Calculated properties

* Au1 Ir4 La8 (space group R-3m): DFT (r2SCAN) states at Fermi level with spin-orbit coupling 0.84 per eV per atom
* AgAlO2 (space group P63/mmc): DFT (r2SCAN) energy above hull 0.0 meV/atom, cohesive energy 5.22 eV/atom, density 6.29 g/cm³
* Ba1 In2 Sb4 (space group Pnma): hybrid DFT (HSE06) theoretical least direct gap 0.64 eV; vs observed: band gap = 0.1 eV (approximate)
* Pd3 Zn2 Zr3 (space group P6_3/mcm): DFT (r2SCAN) states at the Fermi level per eV per atom of its element (Zr 4d) 1.47, states at the Fermi level per eV per atom of its element (Pd 4d) 0.24, states at the Fermi level per eV per atom of its element (Zn 3d) 0.010
* As1 Mg1 Sb1 Sr2 (space group Cmc2_1): hybrid DFT (HSE06) theoretical least direct gap 1.51 eV, theoretical band gap with spin-orbit coupling 1.35 eV, theoretical least direct gap with spin-orbit coupling 1.41 eV
* Cu1 Rh1 Sr1 Zn1 (space group R3m): DFT (r2SCAN) field gradient Vzz (Cu) 6.70 ×10²¹ V/m², field gradient's asymmetry (Cu) 0.00, quadrupole coupling size (Cu) 35.6 MHz, highest NQR line (Cu) 17.8 MHz, field gradient Vzz (Zn) 8.17 ×10²¹ V/m², field gradient's asymmetry (Zn) 0.00
* Br2 Cd1 Cl6 Na6 (space group Fm-3m): r2SCAN+rVV10 electron effective mass 0.50 electron masses
* F5 K1 Pd2 (space group Pnma): r2SCAN shifted to the HSE06 gap refractive index at long wavelengths 1.75, electronic permittivity 3.06, refractive index at 589 nm 1.81, birefringence at long wavelengths 0.108, birefringence at 589 nm 0.127, Abbe number 12
* Sc1 Se1 (space group R3m), (01-12) surface plane: RPBE adsorption energy of N by RPBE -1.31 eV
* Ba1 O7 P2 Pd1 (space group Pnma): r2SCAN+rVV10 formation energy -2.4 eV per atom
* amorphous Zr70Si16Ta14: DFT (r2SCAN) (remark: a learned potential made the glass; not converged) thermopower at 300 K 1.0 μV/K
* Ca2 Nb1 O6 Y1 (space group P2_1/c), free holes: r2SCAN + SOC Seebeck coefficient at 600 K (doping 1e+18 per cm³) 825 μV/K, Seebeck coefficient at 600 K (doping 1e+19 per cm³) 627 μV/K, Seebeck coefficient at 600 K (doping 1e+20 per cm³) 428 μV/K, Seebeck coefficient at 600 K (doping 1e+21 per cm³) 230 μV/K
* La1 Rh6 Se8 (space group R-3), neutral vacancy on the selenium sublattice (V_{Se}) (3-fold site), supercell size: 30 atoms: DFT (r2SCAN) density of states within about 0.4 eV of the Fermi level 0.486 states/eV per atom
* As4 Sc5 Se1 (space group Immm), (010) surface plane, As4 Sc5 Se1-terminated, with As4 Sc5 Se1 beneath: DFT (r2SCAN) outer atoms move out from slab middle (As) 0.11 Å, outer atoms move out from slab middle (Sc) -0.14 Å, outer atoms move out from slab middle (Se) 0.14 Å
* Sc3NiC4 (space group Immm): DFT (r2SCAN) magnetic moment 0.0 μB per atom
* Pt1 Rh1 Si1 (space group F-43m): DFT (r2SCAN) colour CIELAB (L*) 82, colour CIELAB (a*) -4, colour CIELAB (b*) 1, colour CIELAB (C*) 4
* Ir5Zn (space group P4/mmm): DFT (r2SCAN) interband ε2 (3 eV) 18, interband ε2 (5 eV) 6.7
* Ce4 S22 Tm11 (space group C2/m), (100) surface plane, S-terminated, with Tm and S beneath: DFT (r2SCAN) work function 4.3 eV
* Al2 Bi1 S4 (space group P4/nnc), fluorine atom occupying a sulfur lattice site (F_{S}): r2SCAN with HSE06 band edges unpaired electrons (charge +1) 0.00, unpaired electrons (charge 0) 1, unpaired electrons (charge -1) 0.00
* Bi2 Np1 Rb2 S6 (space group C2/m): r2SCAN+rVV10 shifted to the HSE06 gap refractive index at long wavelengths 2.43, electronic permittivity 5.90, refractive index at 589 nm 2.59, birefringence at long wavelengths 0.270, birefringence at 589 nm 0.352, onset of direct absorption at 1 per μm 2.80 eV
* Br3 H3 Pb1 S1 (space group Cm): r2SCAN+rVV10 nearest neighbours (H–S) 1.37 Å, nearest neighbours (H–Br) 2.21 Å, nearest neighbours (Pb–Br) 2.95 Å
* Cd1 Cl6 K2 Ni1 (space group R-3m): r2SCAN+U+rVV10 electrons per atom (filled shells, K 3p) 6.0, band centre from the valence band top (filled shells, K 3p) -12.04 eV, electrons per atom (filled shells, Cd 4d) 10, band centre from the valence band top (filled shells, Cd 4d) -7.01 eV, electrons per atom (filled shells, Ni 3d) 8.3, band centre from the valence band top (filled shells, Ni 3d) -3.14 eV
* Mn3 O12 P3 Sr1 (space group Imma): r2SCAN+U nearest neighbours (P–O) 1.52 Å, nearest neighbours (Mn–O) 1.94 Å, nearest neighbours (Sr–O) 2.66 Å
* Pt1 Se4 Te1 (space group C2/m): r2SCAN+rVV10 (remark: has imaginary modes; without LO-TO splitting) highest zone-center phonon 223 cm⁻¹